First-principles data

- TiAuAgCs2S4 in C222, #21: MS-PBEl volume of the conventional unit cell (Z = 2) 521.7 Å³